First-principles data

Formula, Symmetry, System, Method, SCPH vibrational entropy S_vib at 77 K (r2SCAN-corrected potential) [J/(mol K)], Minimum T with no imaginary phonon modes (SCPH + r²SCAN-corrected MLIP) [K]
ordered ScGa0.5Al2.5, P4/mmm, temperature: 77, "self-consistent phonons (a learned potential corrected by r²SCAN, on DFT's structure as the potential relaxed it when warm)", 11.6, 0.0